Sc$_2$AlSi$_2$ (space group Immm, #71) was studied in r2SCAN+SOC, where its cell volume V (10 atoms) equals 174.9 Å³. Within PBEsol, MgSn$_3$C (space group Pm$\bar{3}$m, #221) is found to have a unit cell volume of 107.1 Å³ and a number of formula units Z of 1. 2H-SnS$_2$ (space group P$\bar{3}$m1, #164) was studied in PBE+D3(BJ), where its unit cell volume equals 67.28 Å³, its number of formula units Z equals 1 and its volume per atom equals 22.43 Å³. L10 TiAl was studied in r2SCAN+rVV10, where its volume of the unit cell equals 31.98 Å³ and its number of formula units Z equals 1. ScTiCr$_4$ (space group I$\bar{4}$m2, #119) was studied in r2SCAN, where its volume of the unit cell equals 186.6 Å³ and its number of atoms in the cell equals 12. Within PET-OMAD-S (machine-learned potential), SnGeSi (space group C2/m, #12) is found to have a unit-cell volume of 302.7 Å³, a number of atoms in the cell of 12 and a volume per atom of 25.22 Å³. Cs$_5$Au$_2$Bi (space group R$\bar{3}$m, #166) was studied in PBE, where its volume of the unit cell (hexagonal axes) equals 1375 Å³ and its number of atoms in the cell equals 24. Within PET-OMAD-S (machine-learned potential), Cs$_2$Sr$_2$BiAs (space group P4mm, #99) is found to have a volume of the conventional unit cell (6 atoms) of 263.8 Å³ and a volume per atom of 43.97 Å³. Within r2SCAN+U, Mn2FeMoO6 (space group R3) is found to have a cell volume (hexagonal axes) of 332.4 Å³, a number of formula units Z of 3 and a volume per atom of 11.08 Å³. Within r2SCAN+rVV10, C$_{10}$H$_{18}$N$_2$O$_3$ (space group P2$_1$, #4) is found to have a cell volume V (66 atoms) of 535.9 Å³. Within HISS, MnCo2Ni2 (space group C2/m) (remark: doubtful) is found to have a volume of the unit cell of 125.7 Å³ and a number of formula units Z of 2. Within r2SCANh, Zn8CrTi7N16 (space group P1) is found to have a cell volume V of 378.9 Å³, a number of formula units Z of 1 and a volume per atom of 11.84 Å³.